{"compound": "Ga2Al4PAs5", "space_group": "P3m1", "method": "GFN1-xTB (tight binding)", "unit cell volume (12 atoms) [Å³]": 267.3, "volume per atom [Å³]": 22.28}
{"compound": "ordered InSe₀.₇₅S₀.₂₅", "space_group": "No. 10", "method": "r2SCAN+D3(BJ)", "conventional cell volume (16 atoms) [Å³]": 462.2, "volume per atom [Å³]": 28.89}